Formula, Space group, Functional, Result
hexavanadium tridecaoxide, C2/m, B3LYP, cell volume V (Z = 2) 444.2 Å³
HfNbCu, P4/nmm, MS-PBEl, cell volume V (6 atoms) 101.7 Å³
tetragonal LaOCl, P4/nmm, optB88-vdW, cell volume V 117.2 Å³; number of atoms in the cell 6
SrCu(AsO4)F, P212121, r²SCAN+U, cell volume V (32 atoms) 411.2 Å³; volume per atom 12.85 Å³
Eu2Re3Os, P63/mmc, PBE+U, cell volume V 230.8 Å³; number of formula units Z 2; volume per atom 19.23 Å³
GaAl4As4Sb, I-4m2, DFT-r2SCAN, cell volume V 482.1 Å³; number of atoms in the cell 20; volume per atom 24.10 Å³
V2Co3Al, P4/mmm, DFT-HSE06, cell volume V (6 atoms) 72.43 Å³; volume per atom 12.07 Å³
6H-barium titanium oxide, -, rigid-ion Morse (force field), cell volume V 399.3 Å³; number of formula units Z 6
W2V3MoCr2, I4mm, DFT-HSE06, cell volume V 216.5 Å³; number of atoms in the cell 16; volume per atom 13.53 Å³
Lu10CuAu, I4/mmm, DFT-PBEsol, cell volume V 600.4 Å³; number of formula units Z 2
CsN2, I4/mmm, DFT-PBEsol, cell volume V (Z = 2) 149.0 Å³
ScPbAsI2, P-6m2, rVV10, cell volume V (Z = 1) 205.2 Å³
Ba5Sb3H, P63/mcm, DFT-PBE, cell volume V 675.9 Å³; number of atoms in the cell 18
SnSi2GeO8, P1, CHGNet 0.3.0+D3(BJ) (machine-learned potential), cell volume V 169.1 Å³; number of atoms in the cell 12; volume per atom 14.09 Å³
ZrTa3C4, Pmm2, DFT-PBE, cell volume V 96.64 Å³; number of formula units Z 1; volume per atom 12.08 Å³
CuPt-ordered InGaSb2, -, DFT-PBEsol, "cell volume V (hexagonal axes, 12 atoms) 379.3 Å³"
WNb2, P-3m1, DFT (LDA), cell volume V (Z = 1) 49.46 Å³; volume per atom 16.49 Å³
Sc4C3P, R-3m, DFT-r2SCAN, "cell volume V (hexagonal axes, 24 atoms) 340.7 Å³"
Li2BaBi2, I4/mmm, r²SCAN+rVV10, cell volume V (20 atoms) 556.8 Å³
WMo, Imma, DFT-r2SCAN, cell volume V (8 atoms) 126.1 Å³
Sn2SiC, P3m1, DFT-HSE06, cell volume V (4 atoms) 84.84 Å³
V2PdCu, P4/mmm, DFT-HSE06, cell volume V 52.22 Å³; number of atoms in the cell 4; volume per atom 13.05 Å³
SiO2, P6222, non-SCC DFTB (tight binding), cell volume V 117.2 Å³; number of formula units Z 3; volume per atom 13.02 Å³
Ge2SbGaSe5, P3m1, rev-vdW-DF2, cell volume V (Z = 1) 211.8 Å³